DFT results

## CoNi₅Pt₂ (No. 139)
DFT (r2SCAN) results
net magnetic moment: 0.79 μB per atom

## EuIrSi₃ (No. 107)
DFT (r2SCAN) results
net magnetic moment: 0.00 μB per atom

## NaPdTeO6 (P-31c)
DFT (r2SCAN) results
net magnetic moment: 0.11 μB per atom

## IrV₂O₅ (No. 1)
r²SCAN+U results
net magnetic moment: 0.50 μB per atom

## CuMnOSe (No. 164)
r²SCAN+rVV10 results
net magnetic moment: 0.00 μB per atom

## CeCoP (No. 109)
DFT (r2SCAN) results
net magnetic moment: 0.03 μB per atom

## TbOsGa₃ (No. 221)
DFT (r2SCAN) results
remark: 4f moments left out
net magnetic moment: 0.00 μB per atom

## GdScS₃ (No. 62)
DFT (r2SCAN) results
net magnetic moment: 0.00 μB per atom

## K₂FeNpO₆ (No. 225)
r²SCAN+U results
net magnetic moment: 0.00 μB per atom

## Fe₂PtNi₄ (No. 44)
BEEF-vdW results
net magnetic moment: 1.18 μB per atom

## Ca5Sn2 (Ibam)
DFT (r2SCAN) results
net magnetic moment: 0.00 μB per atom

## BiInO3 (Pna21)
hybrid DFT (HSE06) results
net magnetic moment: 0.00 μB per atom

## Fr₂MnI₂Cl₄ (No. 139)
r²SCAN+SOC results
net magnetic moment: 0.35 μB per atom

## Ba₂Ta₂O₇ (No. 63)
DFT (r2SCAN) results
net magnetic moment: 0.00 μB per atom

## ZrMn₂Co₂Cu (No. 44)
DFT (r2SCAN) results
remark: not the ground state; doubtful: it relaxed to a cell whose proportions differ from the given one's by over 8%
net magnetic moment: 1.47 μB per atom

## GdTiSbO₆ (No. 149)
DFT (r2SCAN) results
net magnetic moment: 0.78 μB per atom

## LiLa₂FeO₆ (No. 148)
r²SCAN+U results
net magnetic moment: 0.00 μB per atom

## Sc₃SiTe₂ (No. 12)
r²SCAN+rVV10 results
net magnetic moment: 0.00 μB per atom

## Ti₁₁Co₄Al₉ (No. 65)
DFT (r2SCAN) results
net magnetic moment: 0.00 μB per atom

## Ta₆C₂N (No. 60)
DFT (r2SCAN) results
net magnetic moment: 0.00 μB per atom

## CsHfTe2 (R-3m)
r²SCAN+rVV10 results
net magnetic moment: 0.00 μB per atom

## Ti8NiAg3 (P4/mmm)
DFT (r2SCAN) results
net magnetic moment: 0.00 μB per atom

## xenotime ytterbium phosphate
PBE+D3 results
net magnetic moment: 0.17 μB per atom

## MgMnV₂O₆ (No. 8)
r²SCAN+U results
net magnetic moment: 0.00 μB per atom

## Co5B2P (I4/mcm)
DFT (r2SCAN) results
net magnetic moment: 0.72 μB per atom

## Ru₂N₂F₃ (No. 15)
r²SCAN+rVV10 results
net magnetic moment: 0.00 μB per atom

## Y₃BiSe₂ (No. 164)
DFT (r2SCAN) results
net magnetic moment: 0.00 μB per atom

## Y₄ZnC₂S (No. 187)
DFT (r2SCAN) results
net magnetic moment: 0.00 μB per atom

## MgLa₂CrO₆ (No. 148), +0.8% biaxial strain in the (0001) plane
DFT (r2SCAN) results
net magnetic moment: 0.20 μB per atom

## Hf6FeRh5 (Cmmm)
DFT (r2SCAN) results
net magnetic moment: 0.00 μB per atom

## La₂PuN₄ (No. 55)
DFT (r2SCAN) results
net magnetic moment: 0.00 μB per atom

## TlRuH₂F₈ (No. 12)
r²SCAN+rVV10 results
net magnetic moment: 0.00 μB per atom